Calculated properties

crystal	symmetry	theory	bulk elastic modulus [GPa]
AlTi36N40	P-4	r²SCAN	279
Lu₃SeS₂	P-3m1	r²SCAN	103
SrMnSnS₄	Fdd2	r2SCAN+rVV10	40
CsCo(SO₄)₂	P-1	r2SCAN+U	30
K₂Au₂Se₃S	Amm2	SevenNet-0 (machine-learned potential)	15
NaGdO₂	I4₁/amd	r²SCAN	100
ordered InSe₀.₅S₀.₅	P-6m2	rev-vdW-DF2	27
Pt₃AgAu	P1	PET-MAD-S 1.6 (machine-learned potential)	181
Hf2CuGa	Fm-3m	HSE	131
Rb2CdPb	Cmcm	r²SCAN	12
Y₃RuIn₃Ge₂	P-62m	r²SCAN	88
Li2CaAg4	I4/mmm	r²SCAN	52